Computed values

Cr2P (Fm-3m) was studied in DFT-r2SCAN (remark: doubtful), where its volume of the conventional unit cell equals 175.7 Å³ and its number of atoms in the cell equals 12.
Rh8Eu3C6 (No. 69) was studied in PBE+U, where its cell volume V (Z = 4) equals 928.2 Å³.
WGeSi (No. 107) was studied in SevenNet-0 (machine-learned potential), where its unit-cell volume (Z = 2) equals 87.01 Å³ and its volume per atom equals 14.50 Å³.
Within DFT-PBE, PbMgLa (No. 189) is found to have a unit cell volume (Z = 3) of 268.5 Å³.
Within DFT-r2SCAN, Pu2PdBaS4 (No. 63) is found to have a unit cell volume of 774.7 Å³ and a number of atoms in the cell of 32.
Within DFT-r2SCAN, Ni3Ir (Cmmm) is found to have a volume of the unit cell of 93.52 Å³ and a number of formula units Z of 2.
Within Stillinger-Weber (force field), ordered Hg0.2Zn0.8Se0.4Te0.6 (No. 160) is found to have a volume of the unit cell (hexagonal axes) of 813.7 Å³ and a number of atoms in the cell of 30.
Bi2Ba2O7 (No. 12) was studied in DFT-r2SCAN, where its unit cell volume (22 atoms) equals 477.3 Å³.